Computed values

r2SCAN gives NbOF (space group P-1) a cell volume (Z = 6) of 270.7 Å³.